First-principles data

Q: What does PBE+D3(BJ) give for 1T-vanadium ditelluride (P3̄m1) (remark: other calculations of this phase find no net moment)?
A: The magnetic moment per formula unit is 0.72 μB.

Q: What does r2SCAN meta-GGA give for cubic Ta-Co compound TaCo (Pm3̄m) (remark: not the ground state)?
A: The total magnetic moment is 1.84 μB per formula unit.

Q: What does GGA-PBEsol give for cubic Mg-Au-In compound MgAuIn (F4̄3m)?
A: The net magnetic moment is 0.00 μB per formula unit.

Q: What does PBE+U give for tetragonal InVNbO₆ (indium vanadium niobium oxide) (P4₂nm) (remark: another spin order may be lower)?
A: The total spin moment is 1.00 μB per formula unit.